DFT-HSE06 predicts that Ti₈Al₃Ga₃ (C2/m) has a unit-cell volume of 441.6 Å³ and a number of formula units Z of 2. DFT-r2SCAN gives Co₄Ni₃Sn₇ (P6/mmm) a volume of the unit cell of 705.2 Å³, a number of atoms in the cell of 42 and a volume per atom of 16.79 Å³. DFT-PBEsol gives Co₂Ni (I4₁/amd) a unit cell volume of 249.3 Å³ and a number of formula units Z of 8. r2SCAN-L predicts that NbRu2In (Fm-3m) has a cell volume V (16 atoms) of 258.5 Å³. SevenNet-0 (machine-learned potential) gives NaIrTe₂ (P-3m1) a unit cell volume (4 atoms) of 104.2 Å³. DFT-PBEsol predicts that Cu₂Al₇ (P-31m) has a volume of the unit cell of 134.1 Å³ and a number of formula units Z of 1. DFT (LDA) gives HfNbCGa (P63mc) a unit-cell volume of 116.9 Å³ and a number of atoms in the cell of 8. r2SCAN+rVV10 predicts that Au₂In₂SeS₃ (C2) has a cell volume V of 394.4 Å³ and a number of formula units Z of 2. r2SCAN+D3 predicts that Ca₂NH (dicalcium nitride hydride) (I4₁/amd) has a cell volume V of 246.6 Å³, a number of atoms in the cell of 16 and a volume per atom of 15.41 Å³. r2SCANh predicts that pyrochlore LHO (Fd-3m) has a unit cell volume of 1246 Å³ and a number of atoms in the cell of 88. HSE12s gives Fe₆GaMg (P4/mmm) (remark: doubtful: it relaxed to a cell whose proportions differ from the given one's by over 8%) a volume of the conventional unit cell of 112.8 Å³ and a number of formula units Z of 1. DFT-r2SCAN predicts that LaHfO (P-3) has a unit cell volume (Z = 24) of 1382 Å³. PET-OMAD-S (machine-learned potential) gives Sc₃N₂ (P-3m1) a unit cell volume (Z = 1) of 68.35 Å³. r2SCAN+rVV10 gives KW₃Se₃ (P6₃/m) a conventional cell volume (14 atoms) of 319.2 Å³ and a volume per atom of 22.80 Å³. DFT-PBEsol predicts that Mo₂RhNi (P4/mmm) has a unit cell volume (4 atoms) of 54.09 Å³ and a volume per atom of 13.52 Å³. DFT-r2SCAN gives CsCl-type YMg a unit cell volume of 55.52 Å³, a number of atoms in the cell of 2 and a volume per atom of 27.76 Å³. DFT-PBEsol gives HfWO4 (P21) a cell volume V of 129.1 Å³, a number of formula units Z of 2 and a volume per atom of 10.76 Å³. DFT-r2SCAN predicts that BaGe2 (I4/mmm) has a volume of the unit cell of 155.5 Å³ and a number of atoms in the cell of 6. DFT-HSE06 predicts that La₂S₂Te (P-3m1) has a unit cell volume of 151.0 Å³ and a number of formula units Z of 1. DFT-r2SCAN predicts that VPt₄ (Cmmm) has a volume of the unit cell of 297.6 Å³, a number of atoms in the cell of 20 and a volume per atom of 14.88 Å³. MACE-MPA-0 (machine-learned potential) predicts that CaZrHf₂O₇ (C2) has a cell volume V (22 atoms) of 349.0 Å³ and a volume per atom of 15.86 Å³. r2SCAN+D3(BJ)-ATM gives MgZnO₂ (C2/m) a cell volume V of 150.9 Å³ and a number of atoms in the cell of 16. PET-MAD-S 1.6 (machine-learned potential) predicts that Sn₂Ge₃Te₅ (Cm) has a unit-cell volume of 600.0 Å³ and a number of atoms in the cell of 20. DFT-PBE gives ZrNbV₄ (F-43m) a conventional cell volume of 380.9 Å³ and a number of formula units Z of 4.